- MgZnSSe in P3m1: PBEsol lowest optical phonon at the zone centre (negative if imaginary) 58.79 cm⁻¹, mean linear thermal expansion coefficient at 300 K 5.973 10⁻⁶/K, thermal expansion coefficient across the c axis at 300 K 8.680 10⁻⁶/K, thermal expansion coefficient along the c axis at 300 K 0.558 10⁻⁶/K, mean Grüneisen parameter at 300 K 0.633, heat capacity at constant pressure at 300 K 91.56 J/(mol K)
- fluorite-type AuIn₂, pressurized to 4 GPa: PBEsol lowest optical phonon at the zone centre (negative if imaginary) 130.7 cm⁻¹, mean linear thermal expansion coefficient at 300 K 12.57 10⁻⁶/K, mean Grüneisen parameter at 300 K 1.924, heat capacity at constant pressure at 300 K 75.24 J/(mol K), entropy at 298.15 K 132.96 J/(mol K)
- TaW3 in Cmmm: PBEsol lowest optical phonon at the zone centre (negative if imaginary) 96.08 cm⁻¹, mean linear thermal expansion coefficient at 300 K 4.603 10⁻⁶/K, mean Grüneisen parameter at 300 K 1.643, heat capacity at constant pressure at 300 K 96.64 J/(mol K), entropy at 298.15 K 132.84 J/(mol K)
- MoRu2Al in Fm-3m: PBEsol lowest optical phonon at the zone centre (negative if imaginary) 150.7 cm⁻¹, mean linear thermal expansion coefficient at 300 K 7.901 10⁻⁶/K, mean Grüneisen parameter at 300 K 2.249, heat capacity at constant pressure at 300 K 95.28 J/(mol K), entropy at 298.15 K 118.20 J/(mol K)